IrCuIn4 (space group I4/mcm) was studied in r2SCAN, where its energy above hull equals 59 meV/atom, its cohesive energy equals 3.58 eV/atom, its states at Fermi level equals 0.48 per eV per atom, its unenhanced Sommerfeld coefficient equals 6.78 mJ/(mol K²), its density equals 9.89 g/cm³ and its formation energy with spin-orbit coupling equals -0.136 eV/atom.

Within r2SCAN+rVV10, hexagonal Ru2La2I (space group No. 194) is found to have an energy above hull of 1 meV/atom, a cohesive energy of 5.35 eV/atom, a states at Fermi level of 0.31 per eV per atom, an unenhanced Sommerfeld coefficient of 3.70 mJ/(mol K²), a density of 7.05 g/cm³ and a formation energy with spin-orbit coupling of -0.685 eV/atom.

orthorhombic V2B3 (space group No. 63) was studied in r2SCAN, where its energy above hull equals 0.0 meV/atom, its cohesive energy equals 6.43 eV/atom, its states at Fermi level equals 0.39 per eV per atom, its unenhanced Sommerfeld coefficient equals 4.55 mJ/(mol K²) and its density equals 5.42 g/cm³.

Ba6Zn5Ga (space group Cmmm) was studied in r2SCAN, where its energy above hull equals 43 meV/atom, its cohesive energy equals 2.07 eV/atom, its states at Fermi level equals 0.65 per eV per atom, its unenhanced Sommerfeld coefficient equals 18.2 mJ/(mol K²) and its density equals 4.98 g/cm³.

Within r2SCAN, monoclinic Au5Sr4Ge3 (space group No. 8) is found to have an energy above hull of 5 meV/atom, a cohesive energy of 3.75 eV/atom, a states at Fermi level of 0.27 per eV per atom, an unenhanced Sommerfeld coefficient of 7.7 mJ/(mol K²), a density of 9.01 g/cm³ and a formation energy with spin-orbit coupling of -0.763 eV/atom.

orthorhombic InAu3Cu (space group No. 59) was studied in r2SCAN, where its energy above hull equals 52 meV/atom, its cohesive energy equals 3.40 eV/atom, its states at Fermi level equals 0.34 per eV per atom, its unenhanced Sommerfeld coefficient equals 4.05 mJ/(mol K²), its density equals 13.91 g/cm³ and its formation energy with spin-orbit coupling equals -0.097 eV/atom.

monoclinic Ga4Ag2Ba3 (space group No. 12) was studied in r2SCAN, where its energy above hull equals 115 meV/atom, its cohesive energy equals 2.95 eV/atom, its states at Fermi level equals 0.50 per eV per atom, its unenhanced Sommerfeld coefficient equals 10.62 mJ/(mol K²) and its density equals 5.78 g/cm³.

cubic Zn4MoV (space group No. 216) was studied in r2SCAN, where its energy above hull equals 46 meV/atom, its cohesive energy equals 2.75 eV/atom, its states at Fermi level equals 0.38 per eV per atom, its unenhanced Sommerfeld coefficient equals 5.34 mJ/(mol K²) and its density equals 8.14 g/cm³.

Within r2SCAN, orthorhombic ZnAu3Sr2 (space group No. 69) is found to have an energy above hull of 1 meV/atom, a cohesive energy of 3.27 eV/atom, a states at Fermi level of 0.52 per eV per atom, an unenhanced Sommerfeld coefficient of 7.38 mJ/(mol K²), a density of 9.13 g/cm³ and a formation energy with spin-orbit coupling of -0.715 eV/atom.

Within r2SCAN, orthorhombic In2PtZr (space group No. 63) is found to have an energy above hull of 123 meV/atom, a cohesive energy of 4.64 eV/atom, a states at Fermi level of 0.33 per eV per atom, an unenhanced Sommerfeld coefficient of 3.08 mJ/(mol K²), a density of 10.5 g/cm³ and a formation energy with spin-orbit coupling of -0.593 eV/atom.

Within r2SCAN, tetragonal SnNi12Hf3 (space group No. 123) is found to have an energy above hull of 12 meV/atom, a cohesive energy of 5.28 eV/atom, a states at Fermi level of 0.10 per eV per atom, an unenhanced Sommerfeld coefficient of 3.8 mJ/(mol K²), a density of 11.22 g/cm³ and a formation energy with spin-orbit coupling of -0.401 eV/atom.

cubic GaCu4Sc (space group No. 216) was studied in r2SCAN, where its energy above hull equals 0.0 meV/atom, its cohesive energy equals 4.02 eV/atom, its states at Fermi level equals 0.05 per eV per atom, its unenhanced Sommerfeld coefficient equals 0.78 mJ/(mol K²) and its density equals 7.52 g/cm³.

monoclinic RuFeP2 (space group No. 11) was studied in r2SCAN, where its energy above hull equals 24 meV/atom, its cohesive energy equals 4.95 eV/atom, its states at Fermi level equals 0.32 per eV per atom, its unenhanced Sommerfeld coefficient equals 3.04 mJ/(mol K²) and its density equals 7.31 g/cm³.

cubic PtMoZr4 (space group No. 216) was studied in r2SCAN, where its energy above hull equals 21 meV/atom, its cohesive energy equals 6.11 eV/atom, its states at Fermi level equals 0.71 per eV per atom, its unenhanced Sommerfeld coefficient equals 10.08 mJ/(mol K²), its density equals 8.53 g/cm³ and its formation energy with spin-orbit coupling equals -0.434 eV/atom.

Ni12SnB5 (space group Immm) was studied in r2SCAN, where its energy above hull equals 87 meV/atom, its cohesive energy equals 5.19 eV/atom, its states at Fermi level equals 0.52 per eV per atom, its unenhanced Sommerfeld coefficient equals 22.1 mJ/(mol K²), its density equals 8.43 g/cm³ and its formation energy with spin-orbit coupling equals -0.190 eV/atom.

Ca2TiIr4Si3 (space group P-4m2) was studied in r2SCAN, where its energy above hull equals 0.0 meV/atom, its cohesive energy equals 6.12 eV/atom, its states at Fermi level equals 0.41 per eV per atom, its unenhanced Sommerfeld coefficient equals 9.7 mJ/(mol K²), its density equals 9.48 g/cm³ and its formation energy with spin-orbit coupling equals -0.964 eV/atom.

Within r2SCAN, tetragonal Cu4Pt5Co (space group No. 123) is found to have an energy above hull of 18 meV/atom, a cohesive energy of 5.03 eV/atom, a states at Fermi level of 0.65 per eV per atom, an unenhanced Sommerfeld coefficient of 15.3 mJ/(mol K²), a density of 15.9 g/cm³ and a formation energy with spin-orbit coupling of -0.147 eV/atom.

Within r2SCAN, tetragonal Al2AgMn (space group No. 123) is found to have an energy above hull of 27 meV/atom, a cohesive energy of 3.50 eV/atom, a states at Fermi level of 0.26 per eV per atom, an unenhanced Sommerfeld coefficient of 2.40 mJ/(mol K²) and a density of 6.01 g/cm³.

Pd9Pt2Sb (space group P4/mmm) was studied in r2SCAN, where its energy above hull equals 25 meV/atom, its cohesive energy equals 4.38 eV/atom, its states at Fermi level equals 0.99 per eV per atom, its unenhanced Sommerfeld coefficient equals 28.1 mJ/(mol K²), its density equals 13.23 g/cm³ and its formation energy with spin-orbit coupling equals -0.150 eV/atom.

Within r2SCAN, hexagonal Ir3Ni2Ac (space group No. 191) is found to have an energy above hull of 0.0 meV/atom, a cohesive energy of 6.10 eV/atom, a states at Fermi level of 0.82 per eV per atom, an unenhanced Sommerfeld coefficient of 11.52 mJ/(mol K²), a density of 15.28 g/cm³ and a formation energy with spin-orbit coupling of -0.419 eV/atom.

CrZrSe4 (space group P2/m) was studied in r2SCAN+rVV10, where its energy above hull equals 88 meV/atom, its cohesive energy equals 4.49 eV/atom, its states at Fermi level equals 0.42 per eV per atom, its unenhanced Sommerfeld coefficient equals 5.94 mJ/(mol K²) and its density equals 5.58 g/cm³.

gray arsenic (As) (space group No. 166) was studied in r2SCAN+rVV10, where its energy above hull equals 0.0 meV/atom, its cohesive energy equals 3.06 eV/atom, its states at Fermi level equals 0.09 per eV per atom, its unenhanced Sommerfeld coefficient equals 0.21 mJ/(mol K²) and its density equals 5.67 g/cm³. Experiment gives it a cohesive energy of 290 kJ/mol (standard atomisation enthalpy), a Sommerfeld coefficient of 0.19 mJ/(mol K²) (low-temperature calorimetry) and a density of 5.73 g/cm³ (grey, 293 K).

orthorhombic AgPd4Mo (space group No. 47) was studied in r2SCAN, where its energy above hull equals 12 meV/atom, its cohesive energy equals 4.22 eV/atom, its states at Fermi level equals 0.56 per eV per atom, its unenhanced Sommerfeld coefficient equals 7.86 mJ/(mol K²) and its density equals 11.44 g/cm³.

monoclinic Al2Cu3Pd (space group No. 12) was studied in r2SCAN, where its energy above hull equals 108 meV/atom, its cohesive energy equals 4.16 eV/atom, its states at Fermi level equals 0.30 per eV per atom, its unenhanced Sommerfeld coefficient equals 4.26 mJ/(mol K²) and its density equals 7.47 g/cm³.

rhombohedral Ni3Mg2Ge2 (space group No. 160) was studied in r2SCAN, where its energy above hull equals 63 meV/atom, its cohesive energy equals 3.89 eV/atom, its states at Fermi level equals 0.50 per eV per atom, its unenhanced Sommerfeld coefficient equals 8.26 mJ/(mol K²) and its density equals 6.33 g/cm³.

Within r2SCAN, hexagonal NiMgCa (space group No. 189) is found to have an energy above hull of 77 meV/atom, a cohesive energy of 2.87 eV/atom, a states at Fermi level of 0.42 per eV per atom, an unenhanced Sommerfeld coefficient of 2.94 mJ/(mol K²) and a density of 3.26 g/cm³.

Within r2SCAN, monoclinic ZnPd3Ni (space group No. 15) is found to have an energy above hull of 60 meV/atom, a cohesive energy of 3.92 eV/atom, a states at Fermi level of 0.74 per eV per atom, an unenhanced Sommerfeld coefficient of 8.75 mJ/(mol K²) and a density of 10.65 g/cm³.

hexagonal PtCoFe (space group No. 194) was studied in r2SCAN, where its energy above hull equals 86 meV/atom, its cohesive energy equals 5.21 eV/atom, its states at Fermi level equals 0.25 per eV per atom, its unenhanced Sommerfeld coefficient equals 1.77 mJ/(mol K²), its density equals 13.34 g/cm³ and its formation energy with spin-orbit coupling equals -0.175 eV/atom.

Within r2SCAN, tetragonal IrCrCe2P2O2 (space group No. 115) is found to have an energy above hull of 0.0 meV/atom, a cohesive energy of 6.04 eV/atom, a states at Fermi level of 0.69 per eV per atom, an unenhanced Sommerfeld coefficient of 12.88 mJ/(mol K²), a density of 7.92 g/cm³ and a formation energy with spin-orbit coupling of -2.164 eV/atom.

Within r2SCAN, orthorhombic Pt3MoSi4 (space group No. 62) is found to have an energy above hull of 0.0 meV/atom, a cohesive energy of 5.83 eV/atom, a states at Fermi level of 0.20 per eV per atom, an unenhanced Sommerfeld coefficient of 3.68 mJ/(mol K²), a density of 11.14 g/cm³ and a formation energy with spin-orbit coupling of -0.640 eV/atom.

CaTi2Ir2 (space group I4/mmm) was studied in r2SCAN, where its energy above hull equals 0.0 meV/atom, its cohesive energy equals 5.93 eV/atom, its states at Fermi level equals 0.80 per eV per atom, its unenhanced Sommerfeld coefficient equals 9.45 mJ/(mol K²), its density equals 8.92 g/cm³ and its formation energy with spin-orbit coupling equals -0.792 eV/atom.

monoclinic Au4Pd3Ta (space group No. 12) was studied in r2SCAN, where its energy above hull equals 76 meV/atom, its cohesive energy equals 4.42 eV/atom, its states at Fermi level equals 0.47 per eV per atom, its unenhanced Sommerfeld coefficient equals 8.88 mJ/(mol K²), its density equals 16.38 g/cm³ and its formation energy with spin-orbit coupling equals -0.193 eV/atom.